DFT results

Pb2Zn3S2Se3 (space group R3m), same cell size and shape as Hg2Zn3S2Se3 | r²SCAN | mean nearest-neighbour (NN) spacing 2.456 Å | average of the 4 shortest interatomic distances from the Pb site 2.750 Å